NaPO3 [P-1] (at 300 K) was studied in r²SCAN, where its heat capacity at constant volume (C<sub>v</sub>) equals 2.22 MJ/(m³ K).